DFT results

| compound | symmetry | theory | result |
|---|---|---|---|
| AgSbP2Se6 | P-31c, #163 | r²SCAN+rVV10 | unit cell volume 508.8 Å³; number of formula units Z 2 |
| FeCoPt2 | Cmmm, #65 | EAM (force field) | volume of the conventional unit cell 411.1 Å³; number of formula units Z 8 |
| Ir2OS3 | P1, #1 | r²SCAN+rVV10 | unit-cell volume 1165 Å³; number of formula units Z 13 |
| AlSc2Hf | P4/mmm, #123 | r²SCAN+SOC | conventional cell volume (4 atoms) 85.25 Å³ |
| Ti4MnPd3 | P4/mmm, #123 | DFT (LDA) | unit cell volume 112.5 Å³; number of formula units Z 1; volume per atom 14.06 Å³ |
| Sc3ZrN3 | I-43m | DFT (r2SCAN) | conventional cell volume (56 atoms) 747.6 Å³ |
| GeSi11 | Cm, #8 | PET-MAD-S 1.6 (machine-learned potential) | volume of the unit cell (Z = 2) 488.7 Å³ |
| Sn6STe5 | P-3m1, #164 | DFT-PBEsol | cell volume V 356.2 Å³; number of formula units Z 1 |
| fluorite-type LuH2 | Fm-3m, #225 | vdW-DF2 | cell volume V (Z = 4) 133.2 Å³; volume per atom 11.10 Å³ |
| NbCu5 | R-3c, #167 | DFT (LDA) | volume of the conventional unit cell (hexagonal axes) 437.7 Å³; number of formula units Z 6 |
| ZrTiC | R3m, #160 | DFT (r2SCAN) | volume of the conventional unit cell (hexagonal axes) 557.5 Å³; number of formula units Z 12 |
| ZrSnO4 | P-3m1, #164 | DFT (LDA) | cell volume V 79.34 Å³; number of atoms in the cell 6 |